DFT results

When high-temperature GeSe$_{2}$ is calculated with r2SCAN+rVV10, the S$_{vib}$ at 50 K is 21.9 J/(mol K), the S$_{vib}$ at 100 K is 48.6 J/(mol K), the S$_{vib}$ at 200 K is 88.5 J/(mol K), the S$_{vib}$ at 298 K is 115.5 J/(mol K), the S$_{vib}$ at 600 K is 166.2 J/(mol K) and the S$_{vib}$ at 1000 K is 204.0 J/(mol K). Measurements on GeSe2 (phase not stated) find a standard entropy of 115.4 J/(mol K) (298.15 K, adiabatic calorimetry).